Computed values

Calculations on Ca7UGe8 in Cmm2 with r2SCAN meta-GGA yield a conventional cell volume (Z = 2) of 785.0 Å³. Calculations on Mg3La3AuIn2 in P-62m with PET-OMat-S (machine-learned potential) yield a unit-cell volume (9 atoms) of 249.3 Å³. With r2SCAN+rVV10, we obtain for barium bismuth oxide (Ba2Bi2O5) in C2/c, No. 15 a unit cell volume of 708.8 Å³ and a number of formula units Z of 4. With HSE06 hybrid DFT, we obtain for Ca2Mg3CdNiS7 in R3m a cell volume V (hexagonal axes, Z = 3) of 796.3 Å³. Calculations on hexagonal GeSb4Te7 with DFT-LDA yield a volume of the conventional unit cell (Z = 1) of 363.6 Å³. With TM, we obtain for calcium rhodium arsenide (Ca2Rh3As) in R-3m, No. 166 a cell volume V (hexagonal axes) of 313.1 Å³ and a number of formula units Z of 3. With r2SCAN+rVV10, we obtain for Pb21RhV6O28(PO4)7 in R3, No. 146 a conventional cell volume (hexagonal axes) of 3879 Å³ and a number of formula units Z of 3. Calculations on barium cadmium bismuth arsenide (Ba2CdBiAs) in Cmc21, No. 36 with PBE0 yield a unit cell volume (Z = 4) of 724.9 Å³ and a volume per atom of 36.25 Å³. With BLYP, we obtain for scandium chromium oxide (Sc3CrO6) in R-3, No. 148 a unit cell volume (hexagonal axes, 60 atoms) of 711.0 Å³. Calculations on the Sr-Pd-Ag compound SrPd2Ag3 in P6/mmm, No. 191 with r2SCAN meta-GGA yield a unit cell volume of 121.4 Å³ and a number of formula units Z of 1. Calculations on ordered Hf0.5Ti1.5CN in R3m, No. 160 with MACE-MPA-0 (machine-learned potential) yield a unit-cell volume (hexagonal axes, 24 atoms) of 252.1 Å³. With rMS-RPBEl, we obtain for the Y-Sn compound Y2Sn in P4/nmm, No. 129 a unit cell volume of 176.3 Å³, a number of formula units Z of 2 and a volume per atom of 29.38 Å³. With r2SCAN meta-GGA, we obtain for scandium vanadium silicide (ScVSi) in P4/nmm, No. 129 a conventional cell volume of 99.42 Å³ and a number of formula units Z of 2. Calculations on WV2SiC4 in P3m1, No. 156 with DFT-LDA yield a unit cell volume of 89.08 Å³ and a number of formula units Z of 1. With r2SCAN meta-GGA, we obtain for lithium tin arsenide (LiSn2As2) in R-3m, No. 166 a unit cell volume (hexagonal axes) of 356.1 Å³ and a number of formula units Z of 3. With r2SCAN meta-GGA, we obtain for CuSnCl3 in R3c a conventional cell volume (hexagonal axes, 30 atoms) of 798.6 Å³. With SevenNet-0 (machine-learned potential), we obtain for AuAlAsCl in R3m, No. 160 a unit-cell volume (hexagonal axes, 12 atoms) of 297.4 Å³ and a volume per atom of 24.79 Å³. With r2SCAN+rVV10, we obtain for Cd4SeSPo2 in I-4, No. 82 a volume of the conventional unit cell of 508.6 Å³ and a number of formula units Z of 2. With DFT (PBEsol), we obtain for copper hafnium phosphide (CuHfP2) in P4/nmm, No. 129 a unit cell volume (8 atoms) of 115.2 Å³ and a volume per atom of 14.40 Å³. Calculations on K6B2SbAsP2 in P1, No. 1 with SevenNet-l3i5 (machine-learned potential) yield a unit cell volume (12 atoms) of 390.1 Å³. With PBE+D3(BJ), we obtain for In6SbAs5 in P3m1 a unit cell volume of 358.1 Å³ and a number of atoms in the cell of 12. Calculations on the Mg-Cr-Bi compound Mg2CrBi in Cmcm, No. 63 with r2SCAN+rVV10 yield a conventional cell volume (160 atoms) of 3442 Å³. Calculations on cobalt palladium silicide (Co3PdSi4) in R3, No. 146 with DFT (PBEsol) yield a unit-cell volume (hexagonal axes, Z = 3) of 272.7 Å³. Calculations on titanium ruthenium germanide (TiRu4Ge3) in Pmmm, No. 47 with r2SCAN meta-GGA yield a unit cell volume of 110.2 Å³ and a number of atoms in the cell of 8. Calculations on the Mg-Nb-Ir compound MgNb4Ir5 in P4/mmm, No. 123 with r2SCAN meta-GGA yield a unit cell volume (10 atoms) of 157.0 Å³. Calculations on rubidium lead bromide (RbPb2Br5) in I4/mcm, No. 140 with DFT (PBE) yield a cell volume V (Z = 4) of 1127 Å³. With r2SCAN+SOC, we obtain for ordered Hg0.25Zn0.75S0.5Te0.5 in P3m1, No. 156 a conventional cell volume of 203.1 Å³ and a number of atoms in the cell of 8. With DFT (PBEsol), we obtain for In3BP4 in Pmmm, No. 47 a volume of the unit cell (Z = 1) of 151.2 Å³. Calculations on NbV15Si8O56 in R3 with r2SCAN meta-GGA yield a cell volume V (hexagonal axes, Z = 3) of 3262 Å³ and a volume per atom of 13.59 Å³. With r2SCAN+rVV10, we obtain for rubidium copper iron chloride (Rb2CuFeCl6) in R-3m, No. 166 a cell volume V (hexagonal axes, Z = 6) of 1434 Å³. Calculations on CsCl-type LiAu with CHGNet 0.3.0 (machine-learned potential) yield a unit cell volume (Z = 1) of 30.80 Å³ and a volume per atom of 15.40 Å³. With r2SCAN meta-GGA, we obtain for gallium aluminum nitride (GaAl4N5) in I-4, No. 82 a cell volume of 212.2 Å³ and a number of formula units Z of 2.